Y3AsS2 in P-3m1 (on the lattice of Sc3AsS2) was studied in DFT-PBEsol, where its electron-phonon resistivity at 300 K equals 13.3 μΩ·cm.

Within DFT-r2SCAN, the Ca1 Zn1(110) surface in Cmcm (Ca-terminated, with Zn beneath) is found to have a surface energy γ of 0.76 J/m².

rock-salt YTe in Fm-3m was studied in r2SCAN+rVV10, where its shear modulus equals 27 GPa and its Young's modulus equals 71 GPa.

Within r2SCAN+U and HSE06, O8 V3 Zn2 in P63mc (remark: has imaginary modes) is found to have a high-frequency dielectric constant of 5.22, a refractive index of 2.28, a linear birefringence of 0.436, a reflectivity below the band gap of 0.153, an electronic polarizability αe of 19.1 Å³ per formula unit and a frequency of the highest polar LO mode of 750 cm-1.

ordered Cs2Te0.8Se0.2 in I4/m was studied in r2SCAN+rVV10, where its average Bader charge of Cs equals 0.74 e, its average Bader charge of Te equals -1.47 e and its average Bader charge of Se equals -1.49 e.

Within RPA@r2SCAN, lithium hexafluoroplatinate(IV) (Li2PtF6) in Fm-3m is found to have an E_f of -1.90 eV per atom.

The neutral As vacancy in As3 Ga3 Y10 in P-62m (32-atom simulation cell) was studied in DFT-HSE06, where its density of states within about 0.4 eV of the Fermi energy equals 0.515 states/eV per atom.

Br4 Cl2 K2 Np1 in C2/m was studied in r2SCAN+rVV10, where its electron effective mass m* equals 37.00 m_0.